Within r2SCAN+rVV10, RbNaSc2O4 (P2/m) is found to have a cell volume V of 107.2 Å³ and a number of formula units Z of 1.

Within EAM (force field), Pt3Ag2 (I4/mmm) is found to have a unit-cell volume of 156.4 Å³ and a number of formula units Z of 2.

KCuH2 (C2/m) was studied in hybrid DFT (HSE06), where its cell volume (Z = 4) equals 257.6 Å³.

BaSrZrTiO6 (I-4) was studied in DFT-PBE, where its conventional cell volume equals 276.3 Å³ and its number of atoms in the cell equals 20.

Within DFT (r2SCAN), Ba(BF4)F (Pmn21) is found to have a unit-cell volume (Z = 2) of 190.0 Å³.

Ba2PtH4 (I4/mmm) was studied in r2SCAN+rVV10, where its conventional cell volume (14 atoms) equals 238.4 Å³.

Ge3C (R-3m) was studied in DFT-PBEsol, where its cell volume (hexagonal axes, Z = 6) equals 418.0 Å³.

CsMnCrSe2 (P42/mmc) was studied in DFT (r2SCAN), where its unit cell volume equals 265.4 Å³ and its number of formula units Z equals 2.

Within DFT (r2SCAN), RbTlMo2O8 (P-3m1) is found to have a cell volume (Z = 1) of 233.6 Å³ and a volume per atom of 19.47 Å³.

Within PET-OMAD-S (machine-learned potential), SrZn2PbTeSe3 (Pm) is found to have a unit cell volume (Z = 1) of 223.8 Å³ and a volume per atom of 27.97 Å³.

Within optB86b-vdW, bismuth selenoiodide (Pnma) is found to have a conventional cell volume of 393.1 Å³ and a number of formula units Z of 4.

Within PET-OMAD-S (machine-learned potential), titanium orthosilicate (Cmmm) is found to have a cell volume (12 atoms) of 109.0 Å³ and a volume per atom of 9.086 Å³.